According to PBEsol+DMFT, T′-La2CuO4 (space group I4/mmm) has an electronic heat capacity coefficient γ of 2.716 mJ/(mol K²).
According to r2SCAN+rVV10, 78SiO2·9.9P2O5·12.1CaO glass (remark: a learned potential made the glass) has a vibrational entropy at 300 K of 1.82 k_B per atom and a zero-point energy of 102 meV/atom.
According to PBEsol+DMFT, cobalt zinc silicide (Co2ZnSi) (space group Fm-3m) has an electronic heat capacity coefficient γ of 7.040 mJ/(mol K²).
According to DFT (r2SCAN), sodium copper selenide (NaCuSe) (space group P4/nmm) has a vibrational entropy (50 K) of 20.1 J/(mol K), a vibrational entropy (100 K) of 50.7 J/(mol K), a vibrational entropy (200 K) of 95.1 J/(mol K), a vibrational entropy (298 K) of 123.3 J/(mol K), a vibrational entropy (600 K) of 174.9 J/(mol K) and a vibrational entropy (1000 K) of 212.7 J/(mol K).
At the r2SCAN, quasi-harmonic to first order, at constant pressure, with the electrons' part, if any level, hafnium niobium nitride (Hf4NbN5) (space group I4/m) shows a heat capacity at constant pressure at 300 K by r2SCAN of 203 J/(mol K).
According to DFT (r2SCAN), Ca2Zn5Ga3 intermetallic (space group Ibam) has an energy above hull of 18 meV/atom, a cohesive energy of 2.37 eV/atom, a states at Fermi level of 0.34 per eV per atom, an unenhanced Sommerfeld coefficient of 8.0 mJ/(mol K²) and a density of 5.48 g/cm³.
According to PBEsol+DMFT at 600 K with a fixed double counting, Dy4NiZn intermetallic (space group F-43m) (remark: 4f levels left out) has a magnetic ions' share of the states at the poorer edge of the gap by DMFT, taken as 0 if there is no gap or a wide band sets it of 0.00 % and an electronic heat capacity coefficient by DMFT of 13.32 mJ/(mol K²).
According to PBEsol+DMFT, RuNi2Al3 (space group P-3m1) (+0.75% biaxial strain in the (11-20) plane) has an electronic heat capacity coefficient γ of 8.076 mJ/(mol K²).
According to DFT (r2SCAN), NbV4Ga intermetallic (space group Cmmm) has an energy above hull of 95 meV/atom, a cohesive energy of 4.77 eV/atom, a states at Fermi level of 0.88 per eV per atom, an unenhanced Sommerfeld coefficient of 12.42 mJ/(mol K²) and a density of 6.93 g/cm³.
At the DFT (r2SCAN) level, LiMgCd6 intermetallic (space group P-6m2) shows an energy above hull of 0.0 meV/atom, a cohesive energy of 1.35 eV/atom, a states at Fermi level of 0.26 per eV per atom, an unenhanced Sommerfeld coefficient of 4.88 mJ/(mol K²) and a density of 7.21 g/cm³.
At the DFT (r2SCAN) level, pyrite-type silicon diphosphide (SiP2) (space group Pa-3) shows a vibrational entropy (50 K) of 1.2 J/(mol K), a vibrational entropy (100 K) of 9.0 J/(mol K), a vibrational entropy (200 K) of 33.6 J/(mol K), a vibrational entropy (298 K) of 56.1 J/(mol K), a vibrational entropy (600 K) of 102.9 J/(mol K) and a vibrational entropy (1000 K) of 139.8 J/(mol K).
According to DFT (r2SCAN), Ca4PdAg2 (space group R-3m) has an energy above hull of 75 meV/atom, a cohesive energy of 2.93 eV/atom, a states at Fermi level of 0.50 per eV per atom, an unenhanced Sommerfeld coefficient of 8.33 mJ/(mol K²) and a density of 4.20 g/cm³.